DFT results

r2SCAN with spin–orbit coupling run on monoclinic KHgIBr2 in P21/m, No. 11 finished: valence-band spin splitting = 0.00 meV, valence-band spin-splitting constant = 0.00 eV Å, spin-orbit-induced spin splitting in the conduction band = 0.00 meV, SOC-induced spin-splitting parameter α (conduction band) = 0.00 eV Å
r2SCAN run on K3V(O2)4 in I-42m finished: 3p-projected electron count per K site in the occupied bands = 6.0, K 3p-band center vs. VBM (occupied states) = -12.41 eV, 3d-projected electron count per V site in the occupied bands = 2.8, V 3d-band center vs. VBM (occupied states) = -3.57 eV, 2p-projected electron count per O site in the occupied bands = 4.4, O 2p-band center vs. VBM (occupied states) = -3.66 eV
r2SCAN+rVV10 run on Si7Se2 in I-4m2, (001) surface finished: surface formation energy = 0.14 J/m^2
HSE06 run on monoclinic CsKZrS3 in C2/c, No. 15, V_Zr (remark: further charges may be stable) finished: transition level (0/+2) above Ev = 1.30 eV, transition level (0/+2) below Ec = 1.70 eV, transition level (−2/0) above Ev = 2.05 eV, transition level (−2/0) below Ec = 0.95 eV
r2SCAN run on monoclinic Y2ScZrN4 in P2/m, No. 10 finished: reflectance (λ = 450 nm) = 22 %, reflectance (λ = 550 nm) = 11 %, reflectance (λ = 633 nm) = 2 %, reflectance (λ = 650 nm) = 1 %
r2SCAN run on monoclinic SnGa4S7 in Pc, No. 7 finished: formation energy from the elements = -0.78 eV/atom
r2SCAN+rVV10 run on P-6m2 WC(10-10) on I4/mmm Bi2O2Se(103) finished: shortest nearest-neighbour distance across the interface = 1.40 Å
r2SCAN+rVV10 run on orthorhombic Rb2BaGeTe4 in P212121, No. 19 finished: atomic volume = 39.2 Å³/atom
r2SCAN with spin–orbit coupling run on V6AlSn in Pm-3 finished: V orbital magnetic moment (spin quantization axis along [111]) = -0.019 μB, V orbital magnetic moment (spin quantization axis along [2 −1 −1]) = -0.020 μB
r2SCAN run on tetragonal Mg2Ni2Zn in P4/mbm, No. 127 finished: mean atoms-in-molecules (AIM) charge on Mg = 1.55 e, mean atoms-in-molecules (AIM) charge on Ni = -1.34 e, mean atoms-in-molecules (AIM) charge on Zn = -0.41 e
r2SCAN+rVV10 with HSE06 band edges run on GaTe on MoTe2 (remark: this method failed a lab check: barrier for holes) finished: band offset VBM(MoTe2) − VBM(GaTe) = 0.553 eV
r2SCAN run on Y2Pt3CuGa4 in P-4m2 (remark: metallic, and in good metals electrons carry most of the heat) finished: bulk/shear modulus ratio = 5.25, longitudinal elastic wave velocity (vl) = 4.02 km s⁻¹, vt = 1.57 km s⁻¹, vm = 1.78 km s⁻¹, Debye temperature = 201 K, minimum lattice thermal conductivity κ_min = 0.58 W/(m·K)